Simulation summary

Formula, Space group, Functional, Remark, Result
SbO2At, Cmcm, optB88-vdW, doubtful: it relaxed to a cell whose proportions differ from the given one's by over 8%, unit cell volume 380.6 Å³; number of formula units Z 4; volume per atom 23.79 Å³
Y2LuRu2In, I4/mmm, PET-MAD-S 1.6 (machine-learned potential), -, volume of the conventional unit cell 509.7 Å³; number of formula units Z 4
Ti4Pd4Au3, I4/mmm, PET-OMat-S (machine-learned potential), -, unit cell volume 358.5 Å³; number of atoms in the cell 22
barium antimonate, P-31m, DFT-PBE, -, volume of the conventional unit cell (9 atoms) 146.7 Å³; volume per atom 16.30 Å³
YAuO, P4/nmm, DFT (r2SCAN), -, unit cell volume 106.8 Å³; number of atoms in the cell 6
sodium hydrogen selenide, R-3m, DFT-PBEsol, -, "volume of the conventional unit cell (hexagonal axes, 18 atoms) 334.7 Å³; volume per atom 18.59 Å³"
LaTiSc2O6, I-42m, DFT-PBE, -, unit cell volume 248.0 Å³; number of atoms in the cell 20
CsTaMoO6, Ima2, DFT (r2SCAN), -, conventional cell volume 569.2 Å³; number of formula units Z 4; volume per atom 15.81 Å³